Simulation summary

PET-OMAD-S (machine-learned potential) predicts that As1 B4 P3 (space group P-43m) has a unit cell volume (8 atoms) of 96.23 Å³ and a volume per atom of 12.03 Å³.
MACE-MPA-0 (machine-learned potential) gives Ca1 O6 Sn1 Sr1 Ti1 (space group Pmmm) a unit cell volume of 127.9 Å³ and a number of formula units Z of 1.
HSE06+D3 gives O2 Po1 (space group Pbca) a unit cell volume (24 atoms) of 340.6 Å³.
HSE06 predicts that Cu1 Hg1 Li1 S4 Si1 (space group I-4) has a unit cell volume of 319.8 Å³ and a number of atoms in the cell of 16.
HSE06 predicts that LaCuS2 (space group P3m1) has a unit cell volume of 92.53 Å³ and a number of atoms in the cell of 4.
PBEsol gives Zr2NiSi (space group Pmma) a unit cell volume of 134.9 Å³ and a number of atoms in the cell of 8.
PBE gives YAl2N3 (yttrium aluminum nitride) (space group P3m1) a unit cell volume (6 atoms) of 78.21 Å³ and a volume per atom of 13.04 Å³.
MACE-MPA-0 (machine-learned potential) gives ZrSnGe2Si4O16 (space group Cm) a unit cell volume of 459.9 Å³, a number of formula units Z of 2 and a volume per atom of 9.582 Å³.